DFT results

| compound | space group | case | functional | remark | result |
|---|---|---|---|---|---|
| Sc3ZrO | P4/mmm | - | r2SCAN meta-GGA | metallic, and in good metals electrons carry most of the heat | B/G 2.27; vl 5.63 km s⁻¹; shear-wave speed cs 2.96 km s⁻¹; mean sound velocity vm 3.31 km s⁻¹; Debye temperature 371 K; minimum lattice thermal conductivity κ_min 0.91 W/(m·K) |
| BaZn2Si2O7 | Cmcm | - | r2SCAN meta-GGA | - | electron Fröhlich parameter αe 2.85; polaronic binding energy of a conduction electron 136 meV; effective mass of the electron polaron 0.76 m_0; hole Fröhlich coupling constant 7.79; effective LO phonon energy ħω_LO 46 meV |
| Ga5AlSb5As | P3m1 | - | DFT (PBEsol) | - | G_Hill 31.18 GPa; Hill Young's modulus EH 78.35 GPa; elastic stiffness c11 99.99 GPa; elastic stiffness c12 36.92 GPa; elastic stiffness c13 23.73 GPa; elastic stiffness c33 114.2 GPa |
| ordered Na0.625Li0.375Br | R-3m | - | HSE06 hybrid DFT | - | theoretical min. direct gap 5.60 eV; theoretical fundamental gap including spin–orbit effects 5.42 eV; theoretical smallest direct gap including spin–orbit coupling (SOC) 5.42 eV |
| CeMgCu2 | P6_3/mmc | - | r2SCAN meta-GGA | - | electric field gradient (EFG) Vzz at magnesium nuclei 2.32 ×10²¹ V/m²; abs(CQ) for Mg 11.2 MHz; highest Mg NQR frequency 3.35 MHz; electric field gradient (EFG) Vzz at copper nuclei 1.73 ×10²¹ V/m² |
| LaFe6Ga6 | Immm | - | r2SCAN meta-GGA | - | electric field gradient (EFG) Vzz at lanthanum nuclei -9.23 ×10²¹ V/m²; La-site field-gradient asymmetry parameter 0.85; abs(CQ) for La 46.0 MHz; highest La NQR frequency 9.09 MHz |
| Rb3Ce2YTe6 | C2/m | - | r2SCAN+rVV10 shifted to the HSE06 gap | - | refractive index along c* at a wavelength of 589 nm 2.25; refractive index nb at 589 nm 2.41; refractive index for 589 nm light polarised parallel to the a-axis 2.41 |
| MnVO4 | C2/m | - | r2SCAN+U | - | TN 46 K; magnetic transition temperature from mean-field theory (MFT) 86 K; Weiss temperature 64 K; magnon bandwidth 21 meV; largest spin-wave velocity 2.0 km s⁻¹; smallest spin wave velocity 0.52 km s⁻¹ |
| KLi2VO4 | I-42m | at 2.5 GPa | PET-OMat-S (machine-learned potential) | - | mean atomic volume 12.5 A^3/atom |
| Nb4O5 | Cmmm | partner: Al(001), face: (1 0 0) | r2SCAN meta-GGA | - | W_adh with Al(001) (DFT, r²SCAN) 1.79 J m-2 |
| ordered Ga0.5Al1.5O3 | P-1 | - | r2SCAN meta-GGA | - | percent change in lattice parameter a per 1% change in volume 0.27; percent change in lattice parameter b per 1% change in volume 0.32; Δc/c (%) per 1% ΔV/V 0.41 |
| a-O66.67Si33.33 | - | N interstitial, mean of the individual site values, EF at the valence band top, Δμ = 0 relative to the N2 molecule | r2SCAN meta-GGA | the same calculation in HSE06 failed its lab check; a learned potential made the glass | ΔHf of the defect, charge state +1 2.74 eV; ΔHf of the defect, charge state 0 4.07 eV; ΔHf of the defect, charge state -1 7.91 eV; ΔHf of the defect, charge state -2 12.78 eV |
| FeSi-type RuSi | P213 | B on Si's site, in the growth that favours it most | r2SCAN with HSE06 band edges | - | midgap formation energy 1.16 eV |
| Sr2GdWO6 | C2/m | - | HSE06 hybrid DFT | - | maximum absolute local magnetic moment on Gd (atomic-sphere integration) 6.85 μ_B; maximum absolute local magnetic moment on W (atomic-sphere integration) 0.41 μ_B |
| bilayer with PtSeTe on top of WSeS | - | - | r2SCAN+rVV10 with HSE06 band edges | this method failed a lab check: barrier for holes | ΔEv (WSeS relative to PtSeTe) -0.987 eV |
| YNi2Ge | R-3m | - | DFT (PBEsol) | - | ΘD (elastic) 330.9 K |